With r²SCAN, we obtain for Fe4AsP3Te4 [P1] (remark: doubtful) a hole effective mass (harmonic mean over directions) of 1.097 m0.

Calculations on Sr2ScO3Cl [P4/nmm] with MS1 yield a hole effective mass (harmonic mean over directions) of 1.681 m0.

Calculations on Sr2Ca2SiGe [Imma] (+3% biaxial strain in the (001) plane) with MVS yield a hole effective mass (harmonic mean over directions) of 0.717 m0.

Calculations on Au3AsSe3 [R3c] with LAK yield a hole effective mass (harmonic mean over directions) of 1.129 m0.

With SCAN+rVV10, we obtain for Cs4Sb2O5 [Cm] (remark: doubtful) a hole effective mass (harmonic mean over directions) of 2.053 m0.

With r²SCAN, we obtain for CoP2O6 [P-31m] (remark: not the ground state; doubtful) a hole effective mass (harmonic mean over directions) of 6.737 m0.

With r²SCAN, we obtain for N [Immm] (at 6 GPa) (remark: doubtful) a hole effective mass (harmonic mean over directions) of 2.990 m0.

Calculations on C20H13Br2P [P-1] with optB86b-vdW (remark: doubtful) yield a hole effective mass (harmonic mean over directions) of 6.108 m0.